[DFT-r2SCAN] HfNi4Sb4Zr2 (space group I-42m, no. 121): frequency of the highest polar LO mode = 255 1/cm
[r2SCAN+U] Br2Cu3O4Sr2 (space group I4/mmm, no. 139): Bader volume averaged over Sr sites = 17.7 Å3, Bader volume averaged over Cu sites = 12.0 Å3, Bader volume averaged over O sites = 13.4 Å3, Bader volume averaged over Br sites = 38.3 Å3